Calculated properties

Crystal & Symmetry & Theory & Reflectance at 450 nm [%] & Reflectance at 550 nm [%] & Reflectance at 633 nm [%] & Reflectance at 650 nm [%] \\
\hline
Co$_{3}$Ge & P6$_{3}$/mmc & DFT (r2SCAN) & 58 & 61 & 63 & 63 \\
Cr$_{2}$TiW & Fm$\bar{3}$m & DFT (r2SCAN) & 58 & 57 & 54 & 53 \\
Ca$_{3}$Ge$_{2}$In$_{3}$Pd & P$\bar{6}$2m & DFT (r2SCAN) & 52 & 59 & 57 & 55 \\
nickel cobalt sulfide & Fd$\bar{3}$m & DFT (r2SCAN) & 45 & 53 & 50 & 50 \\
Nb2BC & Cmcm & DFT (r2SCAN) & 51 & 50 & 49 & 48 \\
AsCaRh$_{6}$Sb$_{3}$ & P$\bar{6}$m2 & DFT (r2SCAN) & 49 & 52 & 49 & 49 \\
CoHfIn & Cmcm & DFT (r2SCAN) & 51 & 52 & 53 & 53 \\
ordered Hf$_{0.25}$Zr$_{0.75}$Si & Pm & DFT (r2SCAN) & 44 & 48 & 52 & 53 \\
Au$_{2}$Pt$_{5}$Zr & Fmmm & DFT (r2SCAN) & 64 & 68 & 63 & 64 \\
Heusler AlCo$_{2}$Ta & - & DFT (r2SCAN) & 52 & 50 & 44 & 43 \\
Au$_{3}$Mg$_{2}$Pd$_{3}$ & Pmmm & DFT (r2SCAN) & 58 & 61 & 64 & 65 \\
SbY$_{2}$ & I4/mmm & r2SCAN+rVV10 & 40 & 33 & 35 & 36 \\
Y4AuGa12 & Im-3m & DFT (r2SCAN) & 67 & 67 & 67 & 67 \\
Fe$_{6}$MnP$_{4}$ & P$\bar{6}$m2 & DFT (r2SCAN) & 49 & 52 & 55 & 56 \\
Ge$_{4}$NiPt$_{3}$Y$_{2}$ & P$\bar{4}$m2 & DFT (r2SCAN) & 43 & 45 & 58 & 58 \\
BNi$_{4}$Zn & Immm & DFT (r2SCAN) & 50 & 61 & 65 & 66 \\
As$_{3}$Ba$_{2}$Pd$_{4}$Sb & P$\bar{4}$m2 & DFT (r2SCAN) & 23 & 42 & 57 & 59 \\
BaPt2Sb2 & C2/m & r2SCAN+rVV10 & 36 & 43 & 47 & 48 \\
Co$_{2}$Zr$_{5}$ & C2/c & DFT (r2SCAN) & 54 & 56 & 57 & 57 \\
rock-salt VC & Fm-3m & DFT (r2SCAN) & 55 & 62 & 50 & 52 \\
CaCuGe$_{2}$ & Cmcm & DFT (r2SCAN) & 46 & 44 & 50 & 52 \\
Y2RhIn3 & Pmm2 & DFT (r2SCAN) & 47 & 51 & 56 & 57 \\
In$_{5}$NiZr & P4/mmm & DFT (r2SCAN) & 59 & 58 & 55 & 55 \\
Sc2MnCuC & P4/mmm & DFT (r2SCAN) & 41 & 41 & 40 & 42 \\